Calculated properties

Formula; Space group; Theory; Remark; Result
ZrSi2-type hafnium disilicide; -; r2SCAN+rVV10; -; "cell volume 192.8 Å³; number of atoms in the cell 12"
Al3 Cu1 Li4 O8; R3̄m; r²SCAN; -; "unit cell volume (hexagonal axes, 48 atoms) 390.7 Å³; volume per atom 8.140 Å³"
Hf1 S1 Se1; Pnma; PBEsol; doubtful: two programs disagree under PBEsol; unit cell volume (12 atoms) 246.6 Å³
Ca2 Ga1 In1 S5; Cmc2₁; r²SCAN; -; "unit cell volume 778.7 Å³; number of atoms in the cell 36"
N1 P1 Te1; Cmce; r2SCAN+rVV10; -; unit cell volume (24 atoms) 509.3 Å³
Ga6 La1 Rh1; P4/mmm; PET-OMAD-S (machine-learned potential); -; volume of the unit cell (8 atoms) 147.2 Å³
Rh2TaGa; Fm-3m; r²SCAN; -; "conventional cell volume 238.1 Å³; number of formula units Z 4"
Ti1 W1; Pm3̄m; EAM (force field); -; "unit cell volume 33.14 Å³; number of formula units Z 1"
Co4Ga3Ge; P4/mmm; HSE06; doubtful; unit cell volume (Z = 1) 95.23 Å³
Cu3 Na3 P2; R3̄m; PBEsol; -; cell volume (hexagonal axes, 24 atoms) 433.2 Å³
Al1 Ga3 N4; Cc; PBEsol; -; "cell volume 356.3 Å³; number of atoms in the cell 32"
Ag1 Ga2 Li1 Si2; P3̄m1; PBE; -; cell volume V (6 atoms) 107.9 Å³